- cubic NaTaO3 (Pm-3m): PET-OMat-S (machine-learned potential) conventional cell volume (Z = 1) 63.01 Å³
- lonsdaleite-type Sn: GFN1-xTB (tight binding) conventional cell volume 138.1 Å³, number of atoms in the cell 4
- Mo3Co4Sn2 (P-3m1, trigonal): PET-OMat-S (machine-learned potential) conventional cell volume (Z = 1) 130.6 Å³, volume per atom 14.51 Å³
- Ga2O3 (R3m, rhombohedral): MACE-MPA-0 (machine-learned potential) conventional cell volume (hexagonal axes, Z = 3) 158.7 Å³
- Hf2SnSiO8 (I-4m2): LAK conventional cell volume (24 atoms) 288.9 Å³
- CdSnSbAs (Cc, monoclinic): r2SCAN+rVV10 conventional cell volume 497.1 Å³, number of atoms in the cell 16, volume per atom 31.07 Å³
- rock-salt TiN: optB86b-vdW conventional cell volume (8 atoms) 75.64 Å³
- LuPd2Au (P4/mmm, tetragonal): DFT (PBEsol) conventional cell volume 67.08 Å³, number of formula units Z 1